Q: What does r2SCAN meta-GGA give for substitutional Be on the Hf site in amorphous Hf₀.₃₃₃₃O₀.₆₆₆₇ (average over sites, Fermi level at the valence band maximum, relative to Be and Hf metals, both hcp) (remark: the same calculation in HSE06 failed its lab check; a learned potential made the glass)?
A: The formation energy in charge state 0 is 6.55 eV, the formation energy in charge state -1 is 7.96 eV and the formation energy in charge state -2 is 8.61 eV.

Q: What does r2SCAN meta-GGA give for the (001) surface of BaAg₃Al₂ intermetallic (Cmcm) (a half layer of Al termination above BaAg₃)?
A: The Al surface-atom displacement along the outward normal, referenced to the slab center is -0.22 Å.

Q: What does r2SCAN with HSE06 band edges give for interstitial Mg in Mg3HgS4 (Pmn21) (remark: further charges may be stable)?
A: The free-to-bound emission linewidth at 300 K (hole capture in charge state 0) is 0.57 eV.

Q: What does r2SCAN+rVV10 give for amorphous C₆O₇Si₈₇ (mass density 2.470 g cm⁻³) (remark: a learned potential made the glass; this method failed its lab check; its conductivities tend to be low)?
A: The Allen–Feldman thermal conductivity κAF at T = 100 K is 0.428 W/m-K, the Allen–Feldman thermal conductivity κAF at T = 150 K is 0.570 W/m-K, the Allen–Feldman thermal conductivity κAF at T = 200 K is 0.653 W/m-K, the Allen–Feldman thermal conductivity κAF at T = 250 K is 0.702 W/m-K, the Allen–Feldman thermal conductivity κAF at T = 400 K is 0.768 W/m-K and the Allen–Feldman thermal conductivity κAF at T = 500 K is 0.786 W/m-K.

Q: What does r2SCAN+SOC give for the tantalum titanium molybdenum silicide Ta₂TiMoSi₄ (Pmm2) (-1% uniaxial deformation along [010])?
A: The average volume per atom is 15.3 Å^3/atom.

Q: What does vdW-DF3-opt1 give for GePb₂Te₃ (P3̄m1) (remark: without LO-TO splitting)?
A: The highest optical phonon frequency at Γ is 128 cm-1.

Task: estimate the r2SCAN meta-GGA result for substitutional Ta on the Nb site (site 2 of 2) in Ti₅Nb₃CN₇ (Cm) (substituted fraction x = 1/6).
Answer: unit-cell parameter a 6.085 Å, b 8.646 Å, lattice parameter c 6.109 Å, average distance from the dopant site to its 6 nearest neighbors 2.159 Å and volume change per atom -0.068 %

Task: estimate the r2SCAN meta-GGA result for BaAg2Al3 (P6/mmm).
Answer: formation energy per atom -0.26 eV per atom